Calculations on trigonal Pt2Ti4B9 (P3m1, #156) with DFT (r2SCAN) yield a cell volume V of 283.8 Å³ and a number of atoms in the cell of 30.
With HSE06+D3(BJ), we obtain for rhombohedral YOI (R-3m, #166) a cell volume V (hexagonal axes, Z = 6) of 402.9 Å³.
With r²SCAN-L, we obtain for cubic AlAu (P2_13, #198) a cell volume V (Z = 4) of 134.7 Å³.
With DFT (LDA), we obtain for Bi2AsS2 (C2/m) a cell volume V of 488.1 Å³, a number of atoms in the cell of 20 and a volume per atom of 24.40 Å³.
With r²SCAN+rVV10, we obtain for orthorhombic NiLaSi (Cmce, #64) a cell volume V of 493.9 Å³ and a number of formula units Z of 8.
With DFT-PBEsol, we obtain for rhombohedral ZnAg2Sr (R3m, #160) a cell volume V (hexagonal axes) of 282.4 Å³ and a number of formula units Z of 3.
Calculations on monoclinic In4As3PS4 (Cm, #8) with DFT-PBEsol yield a cell volume V of 505.1 Å³, a number of atoms in the cell of 24 and a volume per atom of 21.04 Å³.
Calculations on ScPb2NbO6 (P4/mmm) with MACE-MPA-0+D3(BJ) (machine-learned potential) yield a cell volume V (Z = 1) of 137.0 Å³.
Calculations on MgNbMoO6 (P42nm) with r²SCAN+U yield a cell volume V of 202.1 Å³ and a number of formula units Z of 2.
Calculations on trigonal In2SeS (P3m1, #156) with PBE+D3(BJ) yield a cell volume V of 443.7 Å³ and a number of formula units Z of 4.
With DFT (r2SCAN), we obtain for monoclinic ordered Zr0.5Ti0.5N (C2, #5) a cell volume V (32 atoms) of 347.6 Å³.
With DFT (r2SCAN), we obtain for monoclinic BiHgOTe (C2, #5) a cell volume V of 395.4 Å³, a number of atoms in the cell of 16 and a volume per atom of 24.72 Å³.
With DFT (r2SCAN), we obtain for W2Ni (Fm-3m) a cell volume V (Z = 4) of 189.1 Å³.
Calculations on orthorhombic Ag2GeSbS4 (Pmn2_1, #31) with DFT (r2SCAN) yield a cell volume V of 361.1 Å³ and a number of formula units Z of 2.
Calculations on cubic Sb (Pm-3m, #221) with vdW-DF-cx yield a cell volume V (1 atom) of 29.37 Å³.
Calculations on hexagonal AlFe3Sc2 (P6_3/mmc, #194) with DFT (r2SCAN) yield a cell volume V (12 atoms) of 183.4 Å³ and a volume per atom of 15.28 Å³.